Simulation summary

haydeeite (Cu₃Mg(OH)₆Cl₂) | r2SCAN+D4 | spin moment of Cu: 0.70 μB